{"compound": "OSSi", "space_group": "P2₁2₁2₁", "method": "DFT-r2SCAN", "unit cell volume (Z = 4) [Å³]": 213.8, "volume per atom [Å³]": 17.82}
{"compound": "K3DyF6", "space_group": "P63/mmc", "method": "DFT-r2SCAN", "unit cell volume (Z = 2) [Å³]": 431.2, "volume per atom [Å³]": 21.56}
{"compound": "B₁₂Hf", "space_group": "Fm3̄m", "method": "DFT-PBEsol", "unit cell volume [Å³]": 397.0, "number of formula units Z": 4}
{"compound": "O₆SrWZr", "space_group": "P312", "method": "DFT-HSE06", "unit cell volume [Å³]": 132.4, "number of atoms in the cell": 9, "volume per atom [Å³]": 14.71}
{"compound": "Sn3Ge2Si", "space_group": "Imm2", "method": "PET-MAD-S 1.6 (machine-learned potential)", "unit cell volume (Z = 2) [Å³]": 338.2}
{"compound": "Cu₂HfIn₂O₈Sn", "space_group": "Imm2", "method": "DFT-PBEsol", "unit cell volume (28 atoms) [Å³]": 355.7}
{"compound": "P₂Zn₃", "space_group": "Pn3̄m", "method": "DFT-PBE", "unit cell volume [Å³]": 187.2, "number of atoms in the cell": 10, "volume per atom [Å³]": 18.72}
{"compound": "BeCd₂HgTe₄", "space_group": "I4̄", "method": "r2SCAN+rVV10", "unit cell volume [Å³]": 496.5, "number of formula units Z": 2}
{"compound": "F₄Na₂Ni", "space_group": "Pbam", "method": "PBE+U", "unit cell volume [Å³]": 173.0, "number of atoms in the cell": 14}
{"compound": "SbAlPAs", "space_group": "P3m1", "method": "PET-OMAD-S (machine-learned potential)", "unit cell volume [Å³]": 106.4, "number of atoms in the cell": 4}
{"compound": "Mg₂Pd₃Zn₆", "space_group": "P1̄", "method": "DFT-r2SCAN", "unit cell volume [Å³]": 162.4, "number of formula units Z": 1}
{"compound": "Mo₃P₄V", "space_group": "Pmm2", "method": "DFT-PBE", "unit cell volume [Å³]": 114.3, "number of formula units Z": 1, "volume per atom [Å³]": 14.29}
{"compound": "AgInS₄Zn₂", "space_group": "I4̄", "method": "DFT-r2SCAN", "unit cell volume [Å³]": 349.9, "number of atoms in the cell": 16, "volume per atom [Å³]": 21.87}
{"compound": "ordered HgAl₀.₅Ga₁.₅Se₂Te₂", "space_group": "C2", "method": "DFT-r2SCAN", "unit cell volume [Å³]": 827.9, "number of atoms in the cell": 28}
{"compound": "Sc₅Se₃", "space_group": "Pnma", "method": "DFT-r2SCAN", "unit cell volume (Z = 4) [Å³]": 626.6}
{"compound": "AsBa₂Sb₃", "space_group": "Pm", "method": "r2SCAN+rVV10", "unit cell volume [Å³]": 202.6, "number of formula units Z": 1}
{"compound": "CuZn", "space_group": "R3̄m", "method": "DFT-r2SCAN", "unit cell volume (hexagonal axes, 6 atoms) [Å³]": 75.04}
{"compound": "Mn3GeC", "space_group": "R-3m", "method": "revTPSS", "unit cell volume (hexagonal axes) [Å³]": 163.8, "number of formula units Z": 3}
{"compound": "Ag2B", "space_group": "P63/mmc", "method": "DFT-HSE06", "unit cell volume (6 atoms) [Å³]": 85.89, "volume per atom [Å³]": 14.32}
{"compound": "Cs2HfF6", "space_group": "Fm-3m", "method": "DFT-HSE06", "unit cell volume [Å³]": 834.1, "number of atoms in the cell": 36}
{"compound": "HgOSZn", "space_group": "P3m1", "method": "MACE-MPA-0 (machine-learned potential)", "unit cell volume (Z = 1) [Å³]": 76.23, "volume per atom [Å³]": 19.06}
{"compound": "Cl₃LiSn", "space_group": "R3c", "method": "r2SCAN+rVV10", "unit cell volume (hexagonal axes) [Å³]": 728.4, "number of formula units Z": 6, "volume per atom [Å³]": 24.28}
{"compound": "Pd₂Si₂Sr", "space_group": "I4/mmm", "method": "DFT-r2SCAN", "unit cell volume [Å³]": 185.1, "number of atoms in the cell": 10}
{"compound": "Ti₅AlC₃H", "space_group": "P3m1", "method": "r2SCAN+rVV10", "unit cell volume [Å³]": 116.3, "number of formula units Z": 1}